Simulation summary

When C15 ZrCo2 in Fd-3m is calculated with hybrid DFT (HSE06), the local spin moment on Zr is 0.57 μB and the local spin moment on Co is 2.03 μB.